crystal & space group & theory & remark & result \\
\hline
YCrO3 & Pnma & r2SCAN+U & - & net moment 0.00 μB/formula unit \\
Lu$_{12}$Y$_{11}$NbO$_{48}$ & #1 & DFT-r2SCAN & - & magnetic moment per formula unit 0.00 μB \\
NaMg4AlP4 & C2/m & LAK & - & total spin moment 0.00 μB/formula unit \\
Fe3CoSn8 & P422 & vdW-DF-C09 & not the ground state & net moment 5.74 μB/formula unit \\
Ti3P-type Nb$_{3}$Si & #86 & r2SCAN+rVV10 & - & net moment 0.00 μB/formula unit \\
V$_{2}$Ti$_{3}$Si$_{3}$ & #193 & DFT-PBEsol & - & total magnetic moment 0.00 μB/formula unit \\
AlNiCo$_{2}$ & #123 & mBEEF & other calculations of this phase find no net moment & total magnetic moment 2.98 μB/formula unit \\
Fe$_{2}$Th & #227 & DFT (LDA) & - & magnetic moment 2.42 μB/formula unit \\